DFT results

| Formula | Space group | Functional | Remark | B0 [GPa] |
|---|---|---|---|---|
| CeGa2H2 | P-3m1 | r2SCAN meta-GGA | - | 72 |
| Au6Ag | P4/mmm, #123 | EAM (force field) | - | 149 |
| Ag4In | C2/m, #12 | PET-MAD-S 1.6 (machine-learned potential) | doubtful | 77 |
| CuGaGe | P4/nmm, #129 | PET-MAD-S 1.6 (machine-learned potential) | - | 88 |